{"compound": "Ni5Pt", "space_group": "P-6m2", "method": "r2SCAN", "remark": "another spin order may be lower", "magnetic moment [μB per formula unit]": 4.02}